DFT results

Crystal & Space group & Functional & Result \\
\hline
niobium zirconium titanium oxide (NbZrTi₂O₈) & P4̄m2, No. 115 & GGA-PBEsol & unit-cell volume (12 atoms) 122.6 Å³ \\
Ba₂BrI₃ & C2/m, No. 12 & r²SCAN+rVV10 & unit-cell volume 1123 Å³; number of formula units Z 4; volume per atom 46.80 Å³ \\
B1 zinc telluride & - & GGA-PBE & unit-cell volume 190.4 Å³; number of formula units Z 4 \\
BaMn₂Sn₂ intermetallic & I4/mmm, No. 139 & r²SCAN & unit-cell volume (10 atoms) 265.8 Å³ \\
USc2Zr2Pt5 & Cmcm & r²SCAN & unit-cell volume 781.6 Å³; number of formula units Z 4 \\
GeMg₂S₄ & Pnma, No. 62 & r²SCAN & unit-cell volume 576.8 Å³; number of formula units Z 4; volume per atom 20.60 Å³ \\
Fe₄S₄Se₃Te & Cm, No. 8 & mBEEF & unit-cell volume 373.2 Å³; number of formula units Z 2; volume per atom 15.55 Å³ \\
indium oxide & P6₃/mmc, No. 194 & LDA & unit-cell volume (Z = 2) 130.2 Å³ \\
niobium cadmium phosphide (Nb₂Cd₃P₄) & P4̄3m, No. 215 & MACE-MPA-0 (machine-learned potential) & unit-cell volume (Z = 1) 204.2 Å³ \\
ordered Ba₂Sb₀.₅As₀.₅ & P4/mmm, No. 123 & LDA & unit-cell volume (6 atoms) 238.4 Å³; volume per atom 39.73 Å³ \\
SrMgScPt2 & F222 & GGA-PBEsol & unit-cell volume (Z = 4) 437.3 Å³ \\
ordered Si₀.₃₇₅Ge₀.₆₂₅ & R3m, No. 160 & GGA-PBEsol & unit-cell volume (hexagonal axes, 24 atoms) 520.4 Å³ \\
AsGeRh₂Sr & Fmm2, No. 42 & PET-OMAD-S (machine-learned potential) & unit-cell volume 369.9 Å³; number of atoms in the cell 20 \\
cesium rubidium silver selenide (CsRbAg₂Se₂) & P4mm, No. 99 & GGA-PBEsol & unit-cell volume 169.9 Å³; number of atoms in the cell 6; volume per atom 28.31 Å³ \\
barium calcium ruthenium oxide (Ba₃CaRu₄O₁₂) & Amm2, No. 38 & GGA-PBEsol & unit-cell volume 492.9 Å³; number of formula units Z 2 \\
alpha-lithium oxide & - & r²SCAN & unit-cell volume 95.62 Å³; number of formula units Z 4; volume per atom 7.968 Å³ \\